DFT results

MACE-MPA-0 (machine-learned potential) gives titanium monophosphide (TiP) in P-6m2 a unit cell volume (Z = 1) of 31.09 Å³.
PBEsol+D3(BJ)-ATM gives VZnGa in P63/mmc a cell volume of 80.16 Å³ and a number of formula units Z of 2.
LDA gives CdIn2GeO6 in P-6m2 a cell volume (Z = 1) of 126.8 Å³ and a volume per atom of 12.68 Å³.
PBEsol gives WCu5 in C2/m a cell volume (Z = 2) of 146.3 Å³.
HSE06 gives Pb2Cd3SnS6 in P3m1 a conventional cell volume (12 atoms) of 275.5 Å³.
PET-OMat-S (machine-learned potential) predicts that hexagonal Ni3Sn has a conventional cell volume of 103.2 Å³ and a number of formula units Z of 2.
r2SCAN+rVV10 gives Sc4RuIrCuCd in P4/mmm a cell volume (16 atoms) of 282.2 Å³.
r2SCAN predicts that Mg3HgS2Se2 in R3m has a unit cell volume (hexagonal axes, 24 atoms) of 605.2 Å³.